Crystal; Space group; Method; Result
Fe3Sm4GeO12; R-3; HSE06; "unit cell volume (hexagonal axes) 689.4 Å³; number of formula units Z 3"
ordered Sr0.5Ca0.5B2C2; I422; r²SCAN; "unit cell volume 226.1 Å³; number of atoms in the cell 20"
PdWHf2; Cmmm; HSE06; "unit cell volume 146.1 Å³; number of formula units Z 2"
Cs3SnPo3; C2/m; r²SCAN+rVV10; cell volume V (Z = 4) 1387 Å³
Pd2Mo; Immm; PET-MAD-S 1.6 (machine-learned potential); "volume of the conventional unit cell 88.90 Å³; number of formula units Z 2"
RbCs2Cl3; P-3m1; HSE06; cell volume (6 atoms) 247.3 Å³
low cristobalite (silica); -; PBEsol; "unit cell volume 179.1 Å³; number of atoms in the cell 12"
VCo2PdSi2; P21/m; PBE; cell volume (Z = 2) 148.2 Å³
galena (PbS); Fm-3m; PBE; "unit cell volume (Z = 4) 216.0 Å³; volume per atom 27.00 Å³"
AgBC4P3N; R3m; HSE06; volume of the unit cell (hexagonal axes, 30 atoms) 757.3 Å³
SnTi5Zn4O16; Cm; r²SCANh; "cell volume V 574.1 Å³; number of formula units Z 2"
WMn3O6; R3; MACE-MPA-0 (machine-learned potential); "volume of the conventional unit cell (hexagonal axes) 373.7 Å³; number of formula units Z 3"